Simulation summary

* Sr2CaICl5 in Pca21: r²SCAN+rVV10 static dielectric constant κ 9
* trigonal K<sub>3</sub>NaSe<sub>2</sub>O<sub>6</sub> in P-3: PBEsol static dielectric constant κ 8
* rhombohedral Cs<sub>2</sub>H<sub>6</sub>SnO<sub>6</sub> in R-3: PBE static dielectric constant κ 7
* trigonal CdBeSSe in P3m1: PBEsol static dielectric constant κ 9
* tetragonal KClF in I4/mmm: HSE06 static dielectric constant κ 7